First-principles data

With r2SCAN, we obtain for AlFe2Ga8In (space group I4/m) a D(E) averaged from about 0.4 eV below to about 0.4 eV above EF of 0.384 states/eV per atom, a spin polarisation in the vicinity of the Fermi level of -31.13 % and a maximum site-projected spin moment of 1.943 Bohr magnetons.
Calculations on a neutral Cu-on-Zn antisite in Mg3Cu2Zn2P4 (space group P-3m1) (33-atom cell) with r2SCAN-L yield a D(E) averaged from about 0.4 eV below to about 0.4 eV above EF of 0.111 states/eV per atom.
Calculations on CaP2Ru2 (space group Fmmm) with r2SCAN+SOC yield a D(E) averaged from about 0.4 eV below to about 0.4 eV above EF of 0.291 states/eV per atom.
Calculations on ZrCuSi (space group P-6m2) with TM (remark: doubtful: it relaxed to a cell whose proportions differ from the given one's by over 8%) yield a D(E) averaged from about 0.4 eV below to about 0.4 eV above EF of 0.499 states/eV per atom.